Computed values

When LuAgSi in P6̄2m is calculated with r²SCAN, the ε″ (interband, 3 eV) is 19 and the ε″ (interband, 5 eV) is 7.6.